MnCa<sub>2</sub>SrBr<sub>8</sub> (space group #10)
functional: r2SCAN+U+rVV10
unit-cell volume (12 atoms): 380.5 Å³
volume per atom: 31.71 Å³

C<sub>7</sub>H<sub>6</sub>N<sub>4</sub>S (space group #2)
functional: r2SCAN+rVV10
unit cell volume (Z = 2): 377.5 Å³
volume per atom: 10.49 Å³

GeO<sub>2</sub> (space group #61)
functional: rigid-ion Morse (force field)
cell volume V: 232.6 Å³
number of atoms in the cell: 24

In<sub>2</sub>ScGaN<sub>4</sub> (space group #119)
functional: PET-OMAD-S (machine-learned potential)
conventional cell volume: 184.6 Å³
number of atoms in the cell: 16

GaZn<sub>3</sub>Mn<sub>4</sub>Si<sub>4</sub> (space group #38)
functional: PBEsol
unit cell volume: 322.2 Å³
number of atoms in the cell: 24

BiPbPd (space group #107)
functional: r2SCAN
volume of the unit cell: 152.2 Å³
number of formula units Z: 2
volume per atom: 25.37 Å³

GaSb-I
functional: LDA
unit cell volume (Z = 4): 222.1 Å³
volume per atom: 27.77 Å³

BiRb<sub>2</sub>AsO<sub>6</sub> (space group #225)
functional: LDA
volume of the conventional unit cell (Z = 4): 542.1 Å³
volume per atom: 13.55 Å³

ZrCuCsCl<sub>6</sub> (space group #160)
functional: r2SCAN+rVV10
conventional cell volume (hexagonal axes, 27 atoms): 804.3 Å³

Ag2CuGeSe4 (space group I-4)
functional: SevenNet-l3i5 (machine-learned potential)
unit cell volume: 400.0 Å³
number of formula units Z: 2

Zn<sub>2</sub>Ag<sub>2</sub>Sr (space group #139)
functional: WC
unit cell volume (10 atoms): 209.8 Å³

Hf4PdAl (space group I422)
functional: rVV10
cell volume: 243.0 Å³
number of atoms in the cell: 12

Mg2Ti2Pt3 (space group R3m)
functional: r2SCAN
unit cell volume (hexagonal axes, 21 atoms): 354.7 Å³

Cu<sub>2</sub>ScN<sub>2</sub>I (space group #187)
functional: r2SCAN
conventional cell volume (6 atoms): 87.12 Å³

Cd<sub>2</sub>AsP<sub>3</sub> (space group #5)
functional: PBEsol
volume of the conventional unit cell: 267.8 Å³
number of formula units Z: 2
volume per atom: 22.32 Å³

face-centered cubic Pt
functional: PBEsol
unit cell volume: 60.07 Å³
number of atoms in the cell: 4

Al<sub>2</sub>In<sub>4</sub>P<sub>5</sub>As (space group #6)
functional: PBE
conventional cell volume: 298.1 Å³
number of formula units Z: 1

Ba2Rh (space group P63mc)
functional: r2SCAN
volume of the conventional unit cell (6 atoms): 259.5 Å³

Bi<sub>2</sub>Sb<sub>2</sub>Se<sub>3</sub>S<sub>3</sub> (space group #8)
functional: PBE+D3(BJ)
unit-cell volume: 517.9 Å³
number of formula units Z: 2

Mo<sub>2</sub>Na<sub>3</sub>N<sub>5</sub> (space group #80)
functional: r2SCAN
conventional cell volume: 1240 Å³
number of formula units Z: 8

WAs (space group #109)
functional: PET-OMAD-S (machine-learned potential)
volume of the unit cell: 127.8 Å³
number of atoms in the cell: 8
volume per atom: 15.98 Å³

ilmenite TiCdO<sub>3</sub> (space group #148)
functional: PET-OMAD-S (machine-learned potential)
unit-cell volume (hexagonal axes, Z = 6): 351.8 Å³

NiCoSi (space group #216)
functional: PBEsol
volume of the conventional unit cell: 148.2 Å³
number of atoms in the cell: 12

Se<sub>2</sub>Cl (space group #12)
functional: r2SCAN+D3(BJ)
cell volume V: 306.8 Å³
number of formula units Z: 4
volume per atom: 25.57 Å³